[HSE12s] tetragonal Gd3AlO [P-4m2, No. 115], at 3 GPa: magnetic moment = 0.00 μB per atom
[r2SCAN+U] triclinic Cr2Ti6O15 [P-1, No. 2]: magnetic moment = 0.00 μB per atom
[DFT-LDA] Ti3Au2In [P4/mmm], at 16 GPa (remark: doubtful): magnetic moment = 0.00 μB per atom
[DFT-LDA] tetragonal Sr2MnO2Cl2 [I4/mmm, No. 139], +1.6% uniaxial deformation along [001], cell otherwise fixed: magnetic moment = 0.62 μB per atom
[DFT (PBEsol)] rhombohedral chromium aluminum carbide [R3m, No. 160], (11-20) surface, t_film = 5.6 Å: magnetic moment = 0.49 μB per atom
[DFT (PBEsol)] tetragonal FeCo8 [I4/mmm, No. 139]: magnetic moment = 1.71 μB per atom
[PBEsol+SOC] tetragonal MoHfFeAl [P4mm, No. 99]: magnetic moment = 0.26 μB per atom
[r2SCAN meta-GGA] rhombohedral boron oxide [R-3c, No. 167]: magnetic moment = 0.00 μB per atom
[r2SCAN meta-GGA] tetragonal Sc4CBi2 [I4/mmm, No. 139]: magnetic moment = 0.16 μB per atom
[DFT (PBEsol)] tetragonal YMnCuAs2 [I-4m2, No. 119] (remark: not the ground state): magnetic moment = 0.60 μB per atom
[r2SCAN meta-GGA] monoclinic La8Co2Rh3 [C2/m, No. 12]: magnetic moment = 0.00 μB per atom
[r2SCAN meta-GGA] tetragonal MnPd5Cu2 [I4/mmm, No. 139]: magnetic moment = 0.00 μB per atom
[TASK] trigonal Mg3Mn3Se2Te4 [P3m1, No. 156]: magnetic moment = 1.25 μB per atom
[r2SCAN+rVV10] monoclinic Cs2N2Br [C2/m, No. 12]: magnetic moment = 0.00 μB per atom
[r2SCAN+rVV10] orthorhombic UBrCl2 [Cmcm, No. 63]: magnetic moment = 0.00 μB per atom
[WC] cubic Co7Ge [Fm-3m, No. 225]: magnetic moment = 1.23 μB per atom